{"compound": "tetragonal Fr₂CuBr₅ (francium copper bromide)", "space_group": "P4/mmm", "method": "DFT-PBEsol", "single-crystal elastic constant C33 [GPa]": 25.93, "single-crystal elastic constant C44 [GPa]": 9.45, "Poisson's ratio (Voigt–Reuss–Hill average)": 0.250, "longitudinal sound speed in the polycrystalline material [km s⁻¹]": 2.001, "polycrystalline shear wave velocity [km s⁻¹]": 1.155, "Debye temperature from elastic constants [K]": 115.6}
{"compound": "Al2GeSe", "space_group": "I-42d", "system": "(110) surface, ending in Al2GeSe over Al2GeSe", "method": "DFT (r2SCAN)", "surface formation energy [J m⁻²]": 0.7}
{"compound": "monoclinic Bi₂La₄PTe", "space_group": "P2/m", "method": "r2SCAN+rVV10", "shear modulus [GPa]": 34.5, "tensile modulus [GPa]": 87.1, "ν": 0.26, "ρ_calc [g/cm³]": 7.05, "bulk modulus [GPa]": 61.0, "AU": 1.6}
{"compound": "monoclinic NiP₂ (nickel diphosphide)", "space_group": "P2₁/c", "method": "vdW-DF3-opt2", "remark": "doubtful: it includes the strain energy of another functional's geometry", "total energy with respect to the pyrite-type structure [meV atom⁻¹]": 129.0}
{"compound": "Ca2Au3Si", "space_group": "Cm", "method": "DFT (r2SCAN)", "stiffness coefficient c11 [GPa]": 119, "stiffness coefficient c12 [GPa]": 53.0, "stiffness coefficient c13 [GPa]": 56.9, "stiffness coefficient c22 [GPa]": 163, "stiffness coefficient c23 [GPa]": 56.5, "stiffness coefficient c33 [GPa]": 104}
{"compound": "tetragonal CaZnGe (calcium zinc germanide)", "space_group": "P4/nmm", "method": "DFT (LDA)", "D(E) averaged from about 0.2 eV below to about 0.2 eV above EF [states/eV per atom]": 0.175}
{"compound": "VRuIrGa", "space_group": "F-43m", "method": "DFT (r2SCAN)", "wavelength at the reflectance minimum [nm]": 460, "minimum reflectance of the dip [%]": 53}
{"compound": "orthorhombic Pd₃Au₂Zn intermetallic", "space_group": "Cmmm", "method": "DFT (r2SCAN)", "remark": "metallic, and in good metals electrons carry most of the heat", "ratio of bulk to shear moduli (K/G)": 3.89, "longitudinal sound velocity [km s⁻¹]": 3.97, "speed of sound (transverse waves) [km s⁻¹]": 1.74, "mean acoustic wave velocity [km s⁻¹]": 1.96, "Debye temperature [K]": 234, "minimum lattice thermal conductivity κ_min [W m⁻¹ K⁻¹]": 0.66}
{"compound": "tetragonal ThNI (thorium nitride iodide)", "space_group": "P4/nmm", "system": "C dopant on a N site", "method": "r2SCAN+rVV10 with HSE06 band edges", "remark": "further charges may be stable", "zero-phonon line for electron capture in charge state 0 [eV]": 2.44, "Franck–Condon shift for electron capture at charge 0 [eV]": 0.47, "average phonon energy ⟨ħω⟩ for electron trapping at a defect of charge 0 [meV]": 46, "lower bound to the Huang-Rhys S factor for electron capture at a centre in charge state 0": 10.2, "classical activation energy for non-radiative electron capture by a centre of charge 0 [eV]": 2.06, "peak photon energy emitted if electron capture by the 0 charge state is radiative [eV]": 1.97}
{"compound": "monoclinic GaSr₂GeN", "space_group": "P2₁/m", "method": "HSE06 + spin-orbit coupling", "intrinsic thermopower at room temperature [uV/K]": 414, "intrinsic thermopower at 600 K [uV/K]": 226, "intrinsic thermopower at 900 K [uV/K]": 168}
{"compound": "orthorhombic VHg₂TlNa₂K₂S₈", "space_group": "P222", "method": "r2SCAN+rVV10", "ΔEf [eV/atom]": -0.9}
{"compound": "monoclinic AgC₃O₅N₅", "space_group": "P2₁/c", "method": "hybrid DFT (HSE06)", "calculated electronic band gap [eV]": 2.7}
{"compound": "tetragonal ScMgCu₄In₂ intermetallic", "space_group": "P4/mmm", "method": "DFT (r2SCAN)", "ΔEf [eV/atom]": -0.2}
{"compound": "Ba2Zn6In", "space_group": "P-3m1", "method": "DFT (r2SCAN)", "bare plasma frequency ωpl [eV]": 4.34, "Fermi-surface rms average of vF [×10⁵ m/s]": 5.87, "resistivity–mean free path product (ρλ) [×10⁻¹⁶ Ω m²]": 17.2, "plasma frequency along the direction where it is lowest [eV]": 3.99, "largest intraband plasma frequency [eV]": 4.51, "resistivity × MFP along the best axis [×10⁻¹⁶ Ω m²]": 16.3}
{"compound": "CsNa2LaI6", "space_group": "R3", "method": "HSE06+BSE", "remark": "doubtful", "lowest direct exciton binding energy [eV]": 1.322, "EX (lowest bright state) [eV]": 3.181, "refractive index n at 589 nm with electron-hole interaction": 2.075}
{"compound": "rhombohedral V₃Co₂Ga₂ intermetallic", "space_group": "R-3m", "method": "DFT (r2SCAN)", "calculated electronic band gap [eV]": 0.0}